DFT results

Crystal & Symmetry & Case & Functional & Remark & Result & observed \\
\hline
Ga3Al2P2Sb3 & R3m & +4.5% shear strain between [11-20] and [1-100] & PBEsol & - & lowest optical phonon at the zone centre (negative if imaginary) 34.14 cm⁻¹ & - \\
As$_2$Mg$_2$Pb & No. 164 & - & HSE06 with spin-orbit coupling & - & excess of the least direct gap over the band gap by HSE06 with spin-orbit coupling 0.00 eV; narrowing of HSE06's band gap by spin-orbit coupling 0.40 eV & - \\
MgGa2SiN4 & I-42m & Mg vacancy & DD-RSH-CAM & further charges may be stable & transition level above valence band (-1/-2) 2.47 eV; transition level below conduction band (-1/-2) 2.36 eV & - \\
Cs2SBr4 & I4/mmm & - & r2SCAN+rVV10 & - & energy above hull 83 meV/atom; cohesive energy 2.65 eV/atom; density 3.61 g/cm³ & - \\
Ge$_2$Pd$_4$Y & No. 136 & - & r2SCAN & - & unscreened plasma energy of free electrons 3.92 eV; least unscreened plasma energy over polarisations 3.57 eV; lowest plasmon 14.37 eV; plasmonic quality −ε1/ε2 at 633 nm 0.54; sunlight absorbed by an opaque piece 37 %; daylight through a 10 nm film 32 % & - \\
Ag$_2$AuCa$_3$ & No. 65 & - & r2SCAN & - & plasma frequency 6.03 eV; rms Fermi velocity 6.73 ×10⁵ m/s; resistivity times mean free path 10.2 ×10⁻¹⁶ Ω m²; lowest plasma frequency 5.82 eV; highest plasma frequency 6.28 eV; resistivity times mean free path along best axis 9.68 ×10⁻¹⁶ Ω m² & - \\
GaMnNi$_2$ & No. 225 & - & optB88-vdW & - & net moment 1.01 μB/atom & saturation moment per atom 1.04 μB \\
zinc thioaluminate & No. 82 & at 600 K & r2SCAN & - & frequency below which heat is carried (50%) 52 cm-1; frequency below which heat is carried (90%) 90 cm-1 & - \\
K$_3$Rb$_3$S$_4$Te$_2$ & No. 189 & - & r2SCAN+rVV10 & - & energy above hull 30 meV/atom; cohesive energy 2.94 eV/atom; density 2.92 g/cm³; formation energy with spin-orbit coupling -1.062 eV/atom & - \\
ordered Ti$_{0.25}$Zr$_{0.75}$S$_{1.5}$Se$_{0.5}$ & No. 166 & - & PET-OMAD-S (machine-learned potential) & - & bulk modulus 42 GPa & - \\
BaSrGe & Pnma & - & r2SCAN & - & elastic constant (C44) 17.5 GPa; elastic constant (C55) 15.7 GPa; elastic constant (C66) 20.7 GPa & - \\
Zr3In & Pmma & (116) surface & r2SCAN & - & surface energy 1.58 J/m2 & - \\
CaEu2IrO6 & P21/c & - & r2SCAN & - & mean Bader charge (Ca) 1.54 e; mean Bader charge (Eu) 1.92 e; mean Bader charge (Ir) 1.94 e; mean Bader charge (O) -1.22 e & - \\
Ti2NbFe9 & R-3m & - & r2SCAN & - & states at the Fermi level per eV per atom of its element (Ti 3d) 0.44; states at the Fermi level per eV per atom of its element (Nb 4d) 1.15; states at the Fermi level per eV per atom of its element (Fe 3d) 0.39 & - \\
Al2Sn2S5 & Pna21 & - & r2SCAN & - & elastic constant (C11) 57.8 GPa; elastic constant (C12) 7.5 GPa; elastic constant (C13) 14.8 GPa; elastic constant (C22) 48.9 GPa; elastic constant (C23) 18.4 GPa; elastic constant (C33) 50.6 GPa & - \\
CdCu$_2$O$_4$ & No. 88 & - & r2SCAN+U & - & shear modulus 56 GPa; Young's modulus 149 GPa & - \\
praseodymium disilicide & No. 141 & - & r2SCAN & - & interband ε2 (3 eV) 12; interband ε2 (5 eV) 10 & - \\
Ni5Pt & Cmmm & - & r2SCAN & - & net moment 0.71 μB/atom & - \\
Zr3NbC4 & R-3m & - & r2SCAN & - & mean phonon frequency (Zr) 218 cm-1; mean phonon frequency (Nb) 182 cm-1; mean phonon frequency (C) 536 cm-1 & - \\
C6N3S2F8 & P-1 & - & r2SCAN+rVV10 & - & mean electron mass 4.70 m_e & - \\
Y5ScAl4 & P4/mmm & (110) surface, 5.0 Å film & HSE12 & - & calculated band gap 0.00 eV & - \\
Ag$_2$CuS$_4$Sb & No. 121 & - & r2SCAN & - & volume 22.4 Å³/atom & - \\
film of ReB$_2$ on 6H-SiC (0001) & - & - & r2SCAN & - & interface energy 2.06 J/m² & - \\
Cl$_5$InMnPb & No. 15 & - & r2SCAN+U+rVV10 & - & mean electron mass 1.10 m_e & - \\
Mg$_3$Mn$_2$O$_{14}$Si$_4$ & No. 15 & - & r2SCAN+U & - & hole mass (at 13° from [10−1]) 16 m_e; hole mass (at 21° from [101]) 27 m_e; hole mass (along b) 49 m_e & - \\
B2PAs & I-42d & +0.8% uniaxial strain along [001] & DD-RSH-CAM & - & calculated smallest direct gap 2.088 eV & - \\
PbTiF6 & Fm-3m & - & PBEsol & without LO-TO splitting & top optical phonon 622 cm-1 & - \\
P$_4$Ru$_3$ & No. 15 & - & r2SCAN+rVV10 & - & density 6.96 g/cm³; energy above competing phases 217 meV/atom; cohesive energy 5.35 eV/atom; states at Fermi level 0.32 per eV per atom & - \\
ordered ZnSe$_{0.875}$S$_{0.125}$ & No. 216 & n-type carriers & PBEsol on HSE06 bands & - & highest phonon energy 36 meV & - \\
ClSeSn & No. 2 & - & r2SCAN+rVV10 & - & band centre from the valence band top (filled shells, Cl 3p) -3.09 eV & - \\
Ti5MnIr6 & Immm & - & r2SCAN & - & volume 14.8 Å³/atom & - \\
Cl$_6$OsSr & No. 166 & - & r2SCAN+rVV10 shifted to the HSE06 gap & - & calculated onset above band gap 0.12 eV; onset of direct absorption at 10 per μm 2.62 eV; direct absorption at 589 nm 0.00 per μm; efficiency of an ideal solar cell 0.5 μm thick by direct absorption 15.7 % & - \\